Computed values

At the r2SCAN and HSE06 level, Ca4EuO(BO3)3 (Cm, no. 8) shows a highest infrared-active longitudinal optical mode frequency of 1359 cm⁻¹. According to DFT-r2SCAN, CaAu2F8 (P4/mcc) has a highest infrared-active longitudinal optical mode frequency of 642 cm⁻¹. According to DFT-r2SCAN, Dy2TiO5 (Pnma) has a highest infrared-active longitudinal optical mode frequency of 885 cm⁻¹. According to r2SCAN and r2SCAN+rVV10, AgCu2TaSe4 (P-42m, no. 111) has a highest infrared-active longitudinal optical mode frequency of 276 cm⁻¹. At the r2SCAN and r2SCAN+rVV10 level, AgCd2AlTe4 (I-42m) shows a highest infrared-active longitudinal optical mode frequency of 316 cm⁻¹. According to DFT-r2SCAN, Ta2RuPtSn2 (I-42d, no. 122) has a highest infrared-active longitudinal optical mode frequency of 268 cm⁻¹. At the r2SCAN and r2SCAN+rVV10 level, CaYCuTe2Se (Cmcm, no. 63) shows a highest infrared-active longitudinal optical mode frequency of 215 cm⁻¹. At the r2SCAN+U and HSE06 level, MgVO3 (Cmcm, no. 63) shows a highest infrared-active longitudinal optical mode frequency of 1084 cm⁻¹.